Calculated properties

cubic potassium calcium fluoride by PBEsol => cell volume per atom 17 Å^3/atom
Na2HfF6 (P-31m) by r2SCAN => magnetic moment per atom 0.0 μB/atom
tetragonal Mg-Zr-Tl compound Mg2ZrTl (P4/mmm, tetragonal) by r2SCAN => formation enthalpy -0.2 eV/atom
InNbO3 (R3) by r2SCAN => calculated density 5.66 g/cm³, energy relative to competing phases 57 meV/atom, atomization energy per atom 5.77 eV/atom